First-principles data

## Y2HfP3 (space group I4/mmm, #139)
DFT-HSE06 results
volume of the unit cell (12 atoms): 249.1 Å³
volume per atom: 20.76 Å³

## La8Cu8MnO17 (space group P3m1, #156)
r2SCAN+U results
volume of the unit cell (34 atoms): 605.9 Å³